crystal	symmetry	method	result
tetragonal Pr5GeSi2	I4/mcm	r²SCAN	ωp 1.97 eV; Fermi velocity vF (rms) 2.63 ×10⁵ m/s; product of electrical resistivity ρ and carrier mean free path λ 35.5 ×10⁻¹⁶ Ω m²; lowest free-carrier plasma energy 1.69 eV; ħω_p (max) 2.10 eV; ρλ along the most favorable axis 31.3 ×10⁻¹⁶ Ω m²
NiZn2	Cmcm	r²SCAN	ωp 6.11 eV; Fermi velocity vF (rms) 7.73 ×10⁵ m/s; product of electrical resistivity ρ and carrier mean free path λ 10.4 ×10⁻¹⁶ Ω m²; lowest free-carrier plasma energy 5.42 eV; ħω_p (max) 6.98 eV; ρλ along the most favorable axis 7.98 ×10⁻¹⁶ Ω m²
orthorhombic LaAu3Sn2	Immm	r²SCAN	ωp 3.57 eV; Fermi velocity vF (rms) 5.98 ×10⁵ m/s; product of electrical resistivity ρ and carrier mean free path λ 24.7 ×10⁻¹⁶ Ω m²; lowest free-carrier plasma energy 2.74 eV; ħω_p (max) 4.48 eV; ρλ along the most favorable axis 16.0 ×10⁻¹⁶ Ω m²
monoclinic Nb2BeGe	P21/m	r²SCAN	ωp 3.50 eV; Fermi velocity vF (rms) 5.54 ×10⁵ m/s; product of electrical resistivity ρ and carrier mean free path λ 23.0 ×10⁻¹⁶ Ω m²; lowest free-carrier plasma energy 3.10 eV; ħω_p (max) 3.77 eV; ρλ along the most favorable axis 21.3 ×10⁻¹⁶ Ω m²
tetragonal Sr2NiZn3Ge4	P-4m2	r²SCAN	ωp 4.75 eV; Fermi velocity vF (rms) 6.58 ×10⁵ m/s; product of electrical resistivity ρ and carrier mean free path λ 15.7 ×10⁻¹⁶ Ω m²; lowest free-carrier plasma energy 3.00 eV; ħω_p (max) 5.41 eV; ρλ along the most favorable axis 12.2 ×10⁻¹⁶ Ω m²
monoclinic Ba2NiP2	C2/m	r²SCAN+rVV10	ωp 1.91 eV; Fermi velocity vF (rms) 2.41 ×10⁵ m/s; product of electrical resistivity ρ and carrier mean free path λ 38.5 ×10⁻¹⁶ Ω m²; lowest free-carrier plasma energy 0.94 eV; ħω_p (max) 2.95 eV; ρλ along the most favorable axis 19.2 ×10⁻¹⁶ Ω m²
rhombohedral Ti3V3Pd2	R32	r²SCAN	ωp 1.62 eV; Fermi velocity vF (rms) 1.28 ×10⁵ m/s; product of electrical resistivity ρ and carrier mean free path λ 26.1 ×10⁻¹⁶ Ω m²; lowest free-carrier plasma energy 1.46 eV; ħω_p (max) 1.89 eV; ρλ along the most favorable axis 20.9 ×10⁻¹⁶ Ω m²
orthorhombic Sr2PtAuAl4	Amm2	r²SCAN	ωp 4.39 eV; Fermi velocity vF (rms) 6.20 ×10⁵ m/s; product of electrical resistivity ρ and carrier mean free path λ 16.8 ×10⁻¹⁶ Ω m²; lowest free-carrier plasma energy 3.61 eV; ħω_p (max) 4.99 eV; ρλ along the most favorable axis 14.2 ×10⁻¹⁶ Ω m²
cubic AlCr4S8	F-43m	r²SCAN	ωp 0.81 eV; Fermi velocity vF (rms) 0.75 ×10⁵ m/s; product of electrical resistivity ρ and carrier mean free path λ 58.7 ×10⁻¹⁶ Ω m²; spin polarization of the current 100 %
DyCo2Si2	I4/mmm	r²SCAN	ωp 4.04 eV; Fermi velocity vF (rms) 4.60 ×10⁵ m/s; product of electrical resistivity ρ and carrier mean free path λ 15.0 ×10⁻¹⁶ Ω m²; lowest free-carrier plasma energy 3.44 eV; ħω_p (max) 5.02 eV; ρλ along the most favorable axis 10.8 ×10⁻¹⁶ Ω m²
hexagonal Y3RuIn3Sn2	P-62m	r²SCAN	ωp 1.88 eV; Fermi velocity vF (rms) 3.81 ×10⁵ m/s; product of electrical resistivity ρ and carrier mean free path λ 59.2 ×10⁻¹⁶ Ω m²; lowest free-carrier plasma energy 1.79 eV; ħω_p (max) 1.92 eV; ρλ along the most favorable axis 58.5 ×10⁻¹⁶ Ω m²
In2Ga2Sn	C2/m	r²SCAN	ωp 8.64 eV; Fermi velocity vF (rms) 12.8 ×10⁵ m/s; product of electrical resistivity ρ and carrier mean free path λ 8.95 ×10⁻¹⁶ Ω m²; lowest free-carrier plasma energy 7.45 eV; ħω_p (max) 9.50 eV; ρλ along the most favorable axis 7.58 ×10⁻¹⁶ Ω m²
monoclinic BaNiGa	C2/m	r²SCAN+rVV10	ωp 1.80 eV; Fermi velocity vF (rms) 2.79 ×10⁵ m/s; product of electrical resistivity ρ and carrier mean free path λ 44.5 ×10⁻¹⁶ Ω m²; lowest free-carrier plasma energy 1.37 eV; ħω_p (max) 2.11 eV; ρλ along the most favorable axis 32.5 ×10⁻¹⁶ Ω m²
monoclinic Sc5AsSe5	C2/m	r²SCAN	ωp 3.41 eV; Fermi velocity vF (rms) 5.37 ×10⁵ m/s; product of electrical resistivity ρ and carrier mean free path λ 23.6 ×10⁻¹⁶ Ω m²; lowest free-carrier plasma energy 2.93 eV; ħω_p (max) 3.69 eV; ρλ along the most favorable axis 20.8 ×10⁻¹⁶ Ω m²
TiMnCoRh	F-43m	r²SCAN	ωp 3.15 eV; Fermi velocity vF (rms) 3.44 ×10⁵ m/s; product of electrical resistivity ρ and carrier mean free path λ 19.0 ×10⁻¹⁶ Ω m²; spin polarization of the current 89 %
tetragonal Ba2PdAu3Al4	P-4m2	r²SCAN	ωp 4.18 eV; Fermi velocity vF (rms) 5.26 ×10⁵ m/s; product of electrical resistivity ρ and carrier mean free path λ 15.8 ×10⁻¹⁶ Ω m²; lowest free-carrier plasma energy 3.22 eV; ħω_p (max) 4.59 eV; ρλ along the most favorable axis 12.9 ×10⁻¹⁶ Ω m²